Computed values

formula  symmetry  functional  minimum vertical band gap from one-shot GW with spin-orbit coupling [eV]  theoretical energy difference between the lowest direct and fundamental quasiparticle gaps (G₀W₀ including spin–orbit coupling) [eV]
vanadium pentoxide  P6/mmm  G0W0 from r²SCAN  1.54  0.57
chalcopyrite BeGeN₂  -  G0W0 from r²SCAN (with r²SCAN's spin-orbit coupling added)  5.06  0.06
cinnabar-type mercury telluride  -  G0W0 from r²SCAN (with r²SCAN's spin-orbit coupling added)  1.01  0.07
mercury gallium telluride  P2₁2₁2₁  G0W0 from r²SCAN (with r²SCAN's spin-orbit coupling added)  1.23  0.00
Cs₂Sr₂SbAsO₆  P-3  G0W0 from r²SCAN (with r²SCAN's spin-orbit coupling added)  5.49  0.19
Cs₃BiO  Cm  G0W0 from r²SCAN (with r²SCAN's spin-orbit coupling added)  1.47  0.06
In₄AsP₃  Amm2  G0W0 from r²SCAN (with r²SCAN's spin-orbit coupling added)  1.07  0.00